Calculated properties

- KPS3 (space group R3c): r²SCAN+rVV10 total magnetic moment per formula unit 0.00 μB
- CuGdMg2 (space group Cmcm): r²SCAN net moment per formula unit 0.00 μB
- FeO4Sb (space group F222): PBEsol net moment 0.00 μB/formula unit
- Ni2Pt3 (space group C2/m): HSE06 total spin moment 3.55 μB/formula unit
- TiZr (space group P6/mmm): r²SCAN total magnetic moment 0.00 μB per formula unit
- Cr3NRh (space group Pm-3m): r²SCAN total spin moment per formula unit 0.00 μB
- Sc5Sn3As (space group P63/mcm): r²SCAN net moment 0.00 μB/formula unit
- CaHfN2 (space group R-3m): r²SCAN net moment per formula unit 0.00 μB
- S4SiSr2 (space group P2_1/m): r²SCANh total magnetic moment 0.00 μB per formula unit
- Al3PS3 (space group R-3m): r²SCAN+rVV10 total magnetic moment per formula unit 0.00 μB
- AgCo2Ru (space group P3m1): r²SCAN (remark: another spin order may be lower) net magnetic moment 3.41 μB/formula unit
- CaAgSCl (space group Pnma): r²SCAN+rVV10 magnetic moment 0.00 μB/formula unit